{"formula": "cubic Hg1 Mg3 Te4", "sg": "No. 215", "xc": "PET-OMat-S (machine-learned potential)", "unit cell volume [Å³]": 281.0, "number of formula units Z": 1}
{"formula": "monoclinic As2 In4 Se3", "sg": "No. 9", "xc": "r2SCAN+rVV10", "unit cell volume [Å³]": 1027, "number of atoms in the cell": 36, "volume per atom [Å³]": 28.52}
{"formula": "monoclinic Al1 Cd1 Cu1 Te3", "sg": "No. 8", "xc": "r²SCAN", "unit cell volume (12 atoms) [Å³]": 357.7}
{"formula": "Hg12Ga", "sg": "Im-3", "xc": "r²SCAN", "unit cell volume (Z = 2) [Å³]": 674.4}
{"formula": "CsCl-type CsAu", "sg": "Pm-3m", "xc": "PBE0", "unit cell volume (2 atoms) [Å³]": 83.60}
{"formula": "Ti8C3N", "sg": "P63mc", "xc": "r²SCAN", "unit cell volume [Å³]": 311.0, "number of atoms in the cell": 24}
{"formula": "orthorhombic B1 C2 W2", "sg": "No. 44", "xc": "GGA-PBEsol", "unit cell volume (10 atoms) [Å³]": 92.34}
{"formula": "Fe2MnGa", "sg": "Fm-3m", "xc": "r²SCAN", "unit cell volume (Z = 4) [Å³]": 204.0}